DFT results

When chalcopyrite copper aluminum diselenide in I-42d is calculated with PET-OMAD-S (machine-learned potential), the unit cell volume is 340.7 Å³ and the number of atoms in the cell is 16. We ran PET-MAD-S 1.6 (machine-learned potential) on Hf2BC in Amm2 and found that its unit cell volume is 95.78 Å³ and its number of atoms in the cell is 8. We ran rev-vdW-DF2 on SnPS3 in R-3 and found that its unit-cell volume (hexagonal axes, Z = 6) is 720.3 Å³. We ran r2SCAN on NaBF4 in Pmn21 and found that its volume of the unit cell (Z = 2) is 141.7 Å³ and its volume per atom is 11.81 Å³. When YZn3P3 in R3m is calculated with r2SCAN, the unit cell volume (hexagonal axes) is 404.5 Å³, the number of atoms in the cell is 21 and the volume per atom is 19.26 Å³. When rutile (titanium dioxide) is calculated with PBEsol, the volume of the conventional unit cell (6 atoms) is 62.11 Å³. When ReMoO6 in P4/mmm is calculated with PBE, the unit cell volume is 110.2 Å³ and the number of formula units Z is 1. When NiCuAl2 in R3m is calculated with EAM (force field) (remark: doubtful: it relaxed to a cell whose proportions differ from the given one's by over 8%), the unit cell volume (hexagonal axes) is 169.3 Å³ and the number of atoms in the cell is 12. When WMoSe4 in P-6m2 is calculated with r2SCAN+rVV10, the volume of the unit cell is 124.0 Å³, the number of formula units Z is 1 and the volume per atom is 20.67 Å³. When GdNiPb2 in P4/nmm is calculated with PBEsol, the unit cell volume (8 atoms) is 183.3 Å³ and the volume per atom is 22.91 Å³. We ran PET-OMat-S+D3(BJ) (machine-learned potential) on La5LiS8 in I-4 and found that its unit cell volume is 634.3 Å³ and its number of atoms in the cell is 28. When BiVAs2Br2 in Pmm2 is calculated with LDA, the cell volume V is 304.7 Å³ and the number of atoms in the cell is 12. When Ca2ScTaO6 in Pmm2 is calculated with PBE, the volume of the unit cell is 135.4 Å³ and the number of atoms in the cell is 10. When CaZr3P4 in R-3m is calculated with r2SCAN, the unit cell volume (hexagonal axes) is 475.4 Å³ and the number of formula units Z is 3. We ran r2SCAN+rVV10 on LaBiPdS5 in P21 and found that its cell volume is 351.0 Å³ and its number of formula units Z is 2. We ran r2SCAN on RhPtGa3 in Immm and found that its unit cell volume (20 atoms) is 313.4 Å³.